At the DFT (r2SCAN) level, NaAuIn2 (Cmcm) shows a total spin moment of 0.00 μB per formula unit. According to WC, MnMgSe₂ (P4/mmm, #123) (remark: not the ground state) has a total spin moment of 4.71 μB per formula unit. According to r²SCAN+rVV10, K2BeGeS4 (I-42m) has a total spin moment of 0.00 μB per formula unit. According to r²SCAN+rVV10, Ba₆As₂NTe (P2₁/c, #14) has a total spin moment of 0.97 μB per formula unit. At the r²SCAN+U level, Ba2Fe2O5 (I4/mmm) shows a total spin moment of 0.00 μB per formula unit. According to r²SCAN+U, Ti₆Mg₂Ba₂Li₆O₁₉ (R3̄, #148) has a total spin moment of 0.00 μB per formula unit. At the DFT (r2SCAN) level, skutterudite Ru₄LaP₁₂ shows a total spin moment of 0.00 μB per formula unit. At the DFT (r2SCAN) level, Co₂HfMg (Fm3̄m, #225) shows a total spin moment of 0.00 μB per formula unit. At the hybrid DFT (HSE06) level, GaCoMn₂ (F4̄3m, #216) (remark: doubtful: the run may have ended in a false, metastable or unconverged electronic or spin state) shows a total spin moment of 10.17 μB per formula unit. According to DFT (r2SCAN), IrMg₆ (Cmcm, #63) has a total spin moment of 0.00 μB per formula unit. According to r²SCAN+rVV10, Zr2CS MAX phase (P63/mmc) has a total spin moment of 0.00 μB per formula unit. According to r²SCAN+rVV10, CeLi₂P₂ (P3̄m1, #164) has a total spin moment of 0.00 μB per formula unit.